Simulation summary

According to HSE, monoclinic Ba₂SnPbO₆ in No. 12 has a theoretical E_gap of 1.42 eV. According to r²SCAN, NdTm3S6 in P21/m (remark: 4f levels left out) has a theoretical E_gap of 1.32 eV. According to DFT-LDA, hexagonal LiBeP in No. 187 has a theoretical E_gap of 0.00 eV. At the N12-SX level, the (10-10) surface of InGa3Al2N6 in P31m (9.6 Å film) shows a theoretical E_gap of 3.31 eV. At the r²SCAN level, tetragonal BaHg₂O₂Cl₂ in No. 127 shows a theoretical E_gap of 2.15 eV. At the N12-SX level, the (11-20) surface of CsNa5Bi2 in P3m1 (10.9 Å film) shows a theoretical E_gap of 0.43 eV. At the r²SCAN level, ZrGaAl2 in I4/mmm (at 5 GPa) shows a theoretical E_gap of 0.00 eV. At the r2SCAN+rVV10 level, NbSeCl in R3m shows a theoretical E_gap of 1.04 eV. According to HSE, MgBe3Se4 in P-43m has a theoretical E_gap of 3.63 eV. At the HSE level, Zn3S2Se in R3m (+4.5% biaxial strain in the (0001) plane) shows a theoretical E_gap of 2.64 eV. According to HSE, hexagonal ScTa₃O₆ in No. 182 has a theoretical E_gap of 2.05 eV. At the HSE level, monoclinic RbV₃O₈ in No. 11 shows a theoretical E_gap of 3.48 eV. At the vdW-DF3-opt2 level, hexagonal Sr₆Ca₆SnSi₅ in No. 174 (under biaxial strain of +0.75% in the (0001) plane) (remark: doubtful: the k-points may have missed a band edge, or a crossing of bands) shows a theoretical E_gap of 0.15 eV. At the GGA-PBEsol level, monoclinic Ni₆Ga₂In in No. 12 shows a theoretical E_gap of 0.00 eV. According to HSE, monoclinic KPb₂SbCl₈ in No. 10 has a theoretical E_gap of 3.10 eV. According to SCAN+rVV10, TaTiC in R3m has a theoretical E_gap of 0.00 eV. According to GW (G0W0 from r2SCAN), orthorhombic ordered Sn₀.₂₅Si₀.₇₅O₂ in No. 65 (fixed GeSi₃O₈ cell) has a theoretical E_gap of 7.66 eV. According to r²SCAN, hexagonal V₄CoGaC₂ in No. 187 has a theoretical E_gap of 0.00 eV. At the GGA-PBEsol level, CsLi2Cl3 in P-4m2 shows a theoretical E_gap of 5.50 eV. According to HSE, triclinic Cs₃Pu₂Cl₈ in No. 2 has a theoretical E_gap of 0.56 eV. According to HSE, monoclinic Rb₅SiO₄(OH) in No. 12 has a theoretical E_gap of 4.29 eV. According to HSE12s, orthorhombic Hf₃SiC in No. 63 has a theoretical E_gap of 0.00 eV. At the r2SCAN+rVV10 level, monoclinic BaCuNpSe₃ in No. 11 shows a theoretical E_gap of 0.27 eV. At the HSE level, monoclinic Al₂Te₅ in No. 12 shows a theoretical E_gap of 1.43 eV. At the HSE level, NaAg3Ge2O6 in C2/m shows a theoretical E_gap of 1.79 eV. At the HSE level, monoclinic Ag₂NiF₈ in No. 14 shows a theoretical E_gap of 2.30 eV. According to HSE, orthorhombic CsLi₂BS₃ in No. 62 has a theoretical E_gap of 4.15 eV. At the r²SCAN level, tetragonal Na₄FeH₆ in No. 128 shows a theoretical E_gap of 1.68 eV. According to r²SCAN, tetragonal In₅CN₄ in No. 87 (under biaxial strain of +2.25% in the (110) plane) has a theoretical E_gap of 0.00 eV. At the HSE level, monoclinic C₄H₄CoN₂O₆V₂ in No. 15 shows a theoretical E_gap of 2.98 eV. According to r2SCAN+rVV10, monoclinic Sr₂Cu₂ThSe₅ in No. 12 has a theoretical E_gap of 0.89 eV. At the HSE level, La3SmN4 in P2/c (remark: 4f levels left out) shows a theoretical E_gap of 0.82 eV.